Calculations on FeB4 (iron tetraboride) (space group No. 71) with r²SCAN yield an elastic constant (C44) of 157 GPa, an elastic constant (C55) of 221 GPa and an elastic constant (C66) of 204 GPa.
With r2SCAN+rVV10, we obtain for Cs2AgTaSe4 (space group No. 70) a nearest neighbours (Ta–Se) of 2.42 Å, a nearest neighbours (Ag–Se) of 2.64 Å and a nearest neighbours (Cs–Se) of 3.62 Å.